Computed values

r2SCAN predicts that cubic CuAu (Pm-3m, #221) has a states at the Fermi level per eV per atom of its element (Cu 3d) of 0.11 and a states at the Fermi level per eV per atom of its element (Au 5d) of 0.078.